Q: What does PET-OMat-S (machine-learned potential) give for tetragonal AgCuTlInSe₄ (I-4)?
A: The conventional cell volume (Z = 2) is 443.3 Å³ and the volume per atom is 27.71 Å³.

Q: What does PET-OMat-S (machine-learned potential) give for B1 rubidium hydride?
A: The conventional cell volume (Z = 4) is 221.6 Å³.

Q: What does LDA give for trigonal ZrPtSe₂Te₂ (P3m1)?
A: The conventional cell volume (6 atoms) is 140.8 Å³ and the volume per atom is 23.47 Å³.

Q: What does PBEsol give for rhombohedral Ti₆Be₂BC₆ (R-3m)?
A: The conventional cell volume (hexagonal axes, 45 atoms) is 424.3 Å³.

Q: What does r2SCAN give for Sc2Mo4Al3C3 (Cmcm)?
A: The conventional cell volume (Z = 4) is 680.6 Å³.

Task: estimate the vdW-DF2 result for cubic Ba₂InBiO₆ (Fm-3m).
Answer: conventional cell volume 666.6 Å³ and number of formula units Z 4

Q: What does r2SCAN+rVV10 give for monoclinic Al₂ZrS₅ (Cm)?
A: The conventional cell volume (Z = 6) is 1032 Å³.

Q: What does HSE06 give for tetragonal Cu₄In₅Sn₃ (I-42m)?
A: The conventional cell volume is 517.7 Å³ and the number of atoms in the cell is 24.

Task: estimate the TM result for orthorhombic Fr₂CuAgTiS₄ (C222).
Answer: conventional cell volume (18 atoms) 473.0 Å³

Task: estimate the r2SCAN result for AlPO4 (Cmcm).
Answer: conventional cell volume (24 atoms) 230.7 Å³

Q: What does BEEF-vdW give for trigonal WSnS₂Se₂ (P-3m1)?
A: The conventional cell volume is 145.0 Å³ and the number of formula units Z is 1.

Task: estimate the PBEsol result for monoclinic Ba₄Ca₄Zn₃Cd (Cm).
Answer: conventional cell volume 894.3 Å³, number of atoms in the cell 24 and volume per atom 37.26 Å³

Q: What does PET-MAD-S 1.6 (machine-learned potential) give for monoclinic Ge₆S₅Se (C2/m)?
A: The conventional cell volume (Z = 2) is 490.5 Å³.

Q: What does r2SCAN give for tetragonal GdZnSbO (P4/nmm)?
A: The conventional cell volume is 159.0 Å³, the number of formula units Z is 2 and the volume per atom is 19.87 Å³.

Q: What does MACE-MPA-0 (machine-learned potential) give for monoclinic BeZn₃Te₄ (Cc)?
A: The conventional cell volume (Z = 4) is 895.9 Å³ and the volume per atom is 28.00 Å³.

Q: What does r2SCAN give for hexagonal HfScZn₄ (P6₃mc)?
A: The conventional cell volume (Z = 2) is 195.1 Å³.

Q: What does PBEsol give for tetragonal LaGa₃ (I4/mmm)?
A: The conventional cell volume (32 atoms) is 672.3 Å³.

Task: estimate the PET-MAD-S 1.6 (machine-learned potential) result for perovskite KMgF3 (Pm-3m).
Answer: conventional cell volume (5 atoms) 62.82 Å³

Task: estimate the TM result for MgTaRh2 (P4/mmm).
Answer: conventional cell volume 61.51 Å³ and number of formula units Z 1

Q: What does PBEsol give for monoclinic Ta₂W₄C₅N (Cm)?
A: The conventional cell volume is 253.0 Å³ and the number of atoms in the cell is 24.

Q: What does PBEsol give for tetragonal BaSrZr₂O₆ (I-42m)?
A: The conventional cell volume is 283.3 Å³ and the number of formula units Z is 2.

Q: What does MACE-MPA-0 (machine-learned potential) give for Ga2In3P5 (Imm2)?
A: The conventional cell volume is 486.7 Å³ and the number of formula units Z is 2.

Q: What does MACE-MPA-0+D3(BJ) (machine-learned potential) give for SnPt3S6Se2 (P3m1)?
A: The conventional cell volume is 242.8 Å³ and the number of formula units Z is 1.

Task: estimate the PBE result for tetragonal Sr₂GaTaN₄ (I-4).
Answer: conventional cell volume (16 atoms) 261.4 Å³

Q: What does PET-OMat-S (machine-learned potential) give for orthorhombic AlGaN₂ (Pmc2₁)?
A: The conventional cell volume (8 atoms) is 89.43 Å³.

Task: estimate the HISS result for tetragonal Ti₃In (I4/mmm).
Answer: conventional cell volume (8 atoms) 142.0 Å³

Q: What does PBEsol give for Ga2NP (P3m1)?
A: The conventional cell volume (12 atoms) is 185.4 Å³.

Task: estimate the PBE result for tetragonal Ba₂TiTaO₆ (P4/mmm).
Answer: conventional cell volume 136.2 Å³ and number of formula units Z 1

Task: estimate the PBE result for monoclinic SnSiO₄ (P2).
Answer: conventional cell volume 271.2 Å³ and number of formula units Z 3

Q: What does r2SCAN give for monoclinic HgZnCd₂SSe₃ (Cm)?
A: The conventional cell volume is 423.2 Å³, the number of formula units Z is 2 and the volume per atom is 26.45 Å³.

Q: What does r2SCAN+rVV10 give for tetragonal Zn₂GeTe₄ (I-42m)?
A: The conventional cell volume is 422.9 Å³ and the number of atoms in the cell is 14.

Task: estimate the RPBE result for SiGe (R-3m).
Answer: conventional cell volume (hexagonal axes) 270.7 Å³ and number of atoms in the cell 12